Crystal; Space group; Functional; Magnetic moment [μB per formula unit]
RhNi14Mo; Amm2; DFT (r2SCAN); 9.02